Computed values

Compound	Space group	Case	Functional	Remark	Result
Mg2CoAs2O8	P-1	-	GGA-PBEsol	-	largest local magnetic moment (spin contribution) 2.553 μB
MgPd8In2	C2/m	-	r²SCAN	-	Pd–In nearest-neighbor distance 2.68 Å; Mg–Pd nearest-neighbor distance 2.69 Å; Pd–Pd nearest-neighbor distance 2.74 Å
ZnGaPS	R3m	evaluated at temperature T = 600 K	r²SCAN	-	lattice heat conductivity 13 W m⁻¹ K⁻¹; lattice thermal conductivity κ_l in the absence of isotopic disorder 14 W m⁻¹ K⁻¹; lattice thermal conductivity of a polycrystal with 100 nm grains 5.9 W m⁻¹ K⁻¹; phonon thermal diffusivity 6.7 mm²/s; C_V per unit volume 2.01 MJ/(m³ K); heat-capacity-weighted anharmonic phonon linewidth as a percentage of frequency 2.7
GaB3As3Bi	P3m1	-	PET-OMAD-S (machine-learned potential)	without LO-TO splitting	top zone-centre optical mode 642 cm-1
Y2ScAg	P4/mmm	-	r²SCAN	-	Y–Ag nearest-neighbor distance 3.13 Å; Y–Sc nearest-neighbor distance 3.46 Å
Zr2TiNi4Sb4	I-42m	free carriers (electrons)	r2SCAN + spin-orbit coupling	The undoped crystal's own electrons and holes change the coefficient by 10 μV/K or more up to 10¹⁸ per cm³ at 600 K and up to 10¹⁹ at 900 K, and the second set's often at heavier doping and lower temperature too. Those values hang on the gap, and on giving electrons and holes the same relaxation time. HSE06 gives these bands a gap of 0.69 eV	maximum PF/τ at 300 K 14 ×10¹⁰ W/(m K² s); maximum PF/τ at 600 K 42 ×10¹⁰ W/(m K² s); maximum PF/τ at 900 K 68 ×10¹⁰ W/(m K² s)
LiTa3Ir4Sb4	I-42m	-	r²SCAN	-	tantalum 5d occupation number per atom 3.9; barycentre of the filled part of the Ta 5d band referenced to the valence band edge E_v -2.60 eV; iridium 5d occupation number per atom 8.1; barycentre of the filled part of the Ir 5d band referenced to the valence band edge E_v -3.18 eV; antimony 5s occupation number per atom 1.5; barycentre of the filled part of the Sb 5s band referenced to the valence band edge E_v -10.14 eV
Tl2GaF5	Cmcm	-	r2SCAN shifted to the HSE06 gap	-	refractive index n_a at 589 nm 1.70; n_b(589 nm) 1.70; index of refraction along c at a wavelength of 589 nm 1.73
Sn2GeSiO8	I-4	-	SevenNet-0 (machine-learned potential)	-	bulk modulus K 180 GPa
CdAl4Se7	C2/c	-	SevenNet-0+D3(BJ) (machine-learned potential)	without LO-TO splitting	top zone-centre optical mode 397 cm-1
LiBa3Ru2O9	Cmcm	-	r²SCAN	-	bulk modulus K 92 GPa
NaAgPb2Br6	R3	-	r2SCAN+rVV10	-	silver 4d occupation number per atom 9.9; barycentre of the filled part of the Ag 4d band referenced to the valence band edge E_v -1.74 eV; lead 6s occupation number per atom 2.0; barycentre of the filled part of the Pb 6s band referenced to the valence band edge E_v -6.68 eV; lead 6p occupation number per atom 1.4; bromine 4p occupation number per atom 5.5